Formula & Symmetry & Functional & Vibrational Helmholtz free energy at 50 K [meV/atom] & Vibrational Helmholtz free energy at 100 K [meV/atom] & Vibrational Helmholtz free energy at 200 K [meV/atom] & Vibrational Helmholtz free energy at 298 K [meV/atom] & Vibrational Helmholtz free energy at 600 K [meV/atom] & Vibrational Helmholtz free energy at 1000 K [meV/atom] \\
\hline
Y2SrSi3O10 & No. 2 & r²SCAN & 83 & 82 & 74 & 59 & -18 & -174 \\